Computed values

1. Ruddlesden-Popper ZrBa2O4, point defect O_i: r2SCAN with HSE06 band edges (remark: further charges may be stable) zero phonon line (electron capture at charge -1) 2.43 eV, relaxation energy (electron capture at charge -1) 2.01 eV
2. Sr2MgTeO6 [C2/m], Sr on Mg's site: r2SCAN with HSE06 band edges zero phonon line (electron capture at charge +1) 3.84 eV, relaxation energy (electron capture at charge +1) 1.55 eV, mean phonon energy (electron capture at charge +1) 58 meV, lower bound on the Huang Rhys factor (electron capture at charge +1) 26.8, classical barrier to nonradiative capture (electron capture at charge +1) 0.85 eV, emission peak if radiative (electron capture at charge +1) 2.29 eV
3. ZnCdMg2S4 [I-42m, tetragonal], point defect V_Mg: r2SCAN with HSE06 band edges zero phonon line (electron capture at charge -1) 1.54 eV, relaxation energy (electron capture at charge -1) 0.61 eV, mean phonon energy (electron capture at charge -1) 27 meV, lower bound on the Huang Rhys factor (electron capture at charge -1) 22.8, classical barrier to nonradiative capture (electron capture at charge -1) 0.35 eV, emission peak if radiative (electron capture at charge -1) 0.93 eV
4. Bi2OS2 [P4/nmm, tetragonal], point defect S_Bi, crystallographic site 2c, frac. coords. [0.25, 0.25, 0.63]: r2SCAN+rVV10 with HSE06 band edges zero phonon line (hole capture at charge -1) 0.77 eV, relaxation energy (hole capture at charge -1) 0.51 eV, mean phonon energy (hole capture at charge -1) 22 meV, lower bound on the Huang Rhys factor (hole capture at charge -1) 23.8, classical barrier to nonradiative capture (hole capture at charge -1) 0.03 eV
5. ZnTiF6 [R-3], Zn vacancy: r2SCAN with HSE06 band edges zero phonon line (electron capture at charge -1) 4.26 eV, relaxation energy (electron capture at charge -1) 2.75 eV, mean phonon energy (electron capture at charge -1) 43 meV, lower bound on the Huang Rhys factor (electron capture at charge -1) 63.7, classical barrier to nonradiative capture (electron capture at charge -1) 0.21 eV, emission peak if radiative (electron capture at charge -1) 1.51 eV
6. Sr2ZnBiP [P21/m], Fe on Zn's site: r2SCAN+rVV10 with HSE06 band edges zero phonon line (hole capture at charge -1) 0.65 eV, relaxation energy (hole capture at charge -1) 0.19 eV, mean phonon energy (hole capture at charge -1) 20 meV, lower bound on the Huang Rhys factor (hole capture at charge -1) 9.4, classical barrier to nonradiative capture (hole capture at charge -1) 0.30 eV, emission peak if radiative (hole capture at charge -1) 0.47 eV
7. Ca2ScSbO6 [P21/c], Ca on Sc's site: r2SCAN with HSE06 band edges zero phonon line (electron capture at charge 0) 4.71 eV, relaxation energy (electron capture at charge 0) 1.38 eV, mean phonon energy (electron capture at charge 0) 58 meV, lower bound on the Huang Rhys factor (electron capture at charge 0) 23.7, classical barrier to nonradiative capture (electron capture at charge 0) 2.01 eV, emission peak if radiative (electron capture at charge 0) 3.33 eV
8. B-Ta2O5 [C2/c, monoclinic], point defect Pt_Ta: DD-RSH-CAM (remark: further charges may be stable) zero phonon line (electron capture at charge 0) 3.39 eV, relaxation energy (electron capture at charge 0) 1.47 eV, mean phonon energy (electron capture at charge 0) 48 meV, lower bound on the Huang Rhys factor (electron capture at charge 0) 30.4, classical barrier to nonradiative capture (electron capture at charge 0) 0.62 eV, emission peak if radiative (electron capture at charge 0) 1.91 eV
9. SrHfSi3O9 [P-6c2], N on O's site, site 6k at 0.42 0.29 0.25: r2SCAN with HSE06 band edges (remark: further charges may be stable) zero phonon line (electron capture at charge 0) 3.86 eV, relaxation energy (electron capture at charge 0) 1.49 eV, mean phonon energy (electron capture at charge 0) 85 meV, classical barrier to nonradiative capture (electron capture at charge 0) 0.95 eV, emission peak if radiative (electron capture at charge 0) 2.37 eV, emission width at 300 K (electron capture at charge 0) 0.87 eV
10. Sn7TiO16 [Immm, orthorhombic], point defect H_i: r2SCAN with HSE06 band edges (remark: further charges may be stable) zero phonon line (hole capture at charge 0) 2.81 eV, relaxation energy (hole capture at charge 0) 0.77 eV, mean phonon energy (hole capture at charge 0) 77 meV, lower bound on the Huang Rhys factor (hole capture at charge 0) 10.0, classical barrier to nonradiative capture (hole capture at charge 0) 1.34 eV, emission peak if radiative (hole capture at charge 0) 2.03 eV
11. Mg5B3O9F [Pnma, orthorhombic], point defect Si_B, 8d site (0.07, 0.58, 0.04): r2SCAN with HSE06 band edges zero phonon line (hole capture at charge -1) 4.80 eV, relaxation energy (hole capture at charge -1) 1.78 eV, mean phonon energy (hole capture at charge -1) 103 meV, lower bound on the Huang Rhys factor (hole capture at charge -1) 17.2, classical barrier to nonradiative capture (hole capture at charge -1) 1.29 eV, emission peak if radiative (hole capture at charge -1) 3.03 eV
12. InCdPS [R3m, rhombohedral], point defect Li_Cd: r2SCAN+rVV10 with HSE06 band edges (remark: further charges may be stable) zero phonon line (electron capture at charge 0) 1.30 eV, relaxation energy (electron capture at charge 0) 0.57 eV, mean phonon energy (electron capture at charge 0) 23 meV, lower bound on the Huang Rhys factor (electron capture at charge 0) 24.5, classical barrier to nonradiative capture (electron capture at charge 0) 0.24 eV, emission peak if radiative (electron capture at charge 0) 0.74 eV
13. BiBaBS4 [C2/m, monoclinic], point defect N_S, Wyckoff position 8j (0.14, 0.25, 0.57): r2SCAN with HSE06 band edges (remark: further charges may be stable) zero phonon line (electron capture at charge 0) 1.98 eV, relaxation energy (electron capture at charge 0) 1.02 eV, mean phonon energy (electron capture at charge 0) 47 meV, classical barrier to nonradiative capture (electron capture at charge 0) 0.23 eV, emission peak if radiative (electron capture at charge 0) 0.96 eV, emission width at 300 K (electron capture at charge 0) 0.61 eV
14. La2Ti2O7 [P21], interstitial H: DD-RSH-CAM zero phonon line (hole capture at charge 0) 4.38 eV, relaxation energy (hole capture at charge 0) 1.24 eV, mean phonon energy (hole capture at charge 0) 87 meV, lower bound on the Huang Rhys factor (hole capture at charge 0) 14.2, emission peak if radiative (hole capture at charge 0) 3.14 eV
15. CaBa2F6 [Immm, orthorhombic], point defect O_F, Wyckoff 8l, x/a = 0, y/b = 0.23, z/c = 0.15: r2SCAN with HSE06 band edges zero phonon line (electron capture at charge 0) 4.59 eV, relaxation energy (electron capture at charge 0) 1.53 eV, mean phonon energy (electron capture at charge 0) 35 meV, lower bound on the Huang Rhys factor (electron capture at charge 0) 43.7, classical barrier to nonradiative capture (electron capture at charge 0) 1.53 eV, emission peak if radiative (electron capture at charge 0) 3.06 eV
16. 8H-SiC, point defect Al_C, 2b position, fractional coordinates 1/3, 2/3, 0.22: HSE06 (remark: further charges may be stable) zero phonon line (hole capture at charge -1) 1.87 eV, mean phonon energy (hole capture at charge -1) 92 meV